DFT results

Compound  Space group  Method  Result
monoclinic Pb2Mo(PO4)(P2O7)  No. 14  r2SCAN+U  T_N 5.4 K; MFA critical temperature T_c 9.0 K; Curie-Weiss temperature θ_CW 0.93 K; width of the magnon spectrum 2.3 meV; maximum magnon propagation speed 0.67 km s⁻¹; spin-wave velocity along the slowest direction 0.31 km s⁻¹
rhombohedral HgRhF6  No. 148  r2SCAN  T_N 0.62 K; MFA critical temperature T_c 1.4 K; Curie-Weiss temperature θ_CW -2.0 K
Ca3Ni2O6  I4/mmm  r2SCAN  T_N 186 K; MFA critical temperature T_c 226 K; width of the magnon spectrum 169 meV; maximum magnon propagation speed 26 km s⁻¹; spin-wave velocity along the slowest direction 20 km s⁻¹
cubic K2FeIO6  No. 225  r2SCAN  T_N 91 K; MFA critical temperature T_c 196 K; Curie-Weiss temperature θ_CW -458 K; width of the magnon spectrum 37 meV; maximum magnon propagation speed 22 km s⁻¹; spin-wave velocity along the slowest direction 7.1 km s⁻¹